First-principles data

Formula, Space group, Theory, Volume of the conventional unit cell [Å³], Number of formula units Z, Volume per atom [Å³]
NbIr2, No. 141, r2SCAN, 191.3, 4, 15.94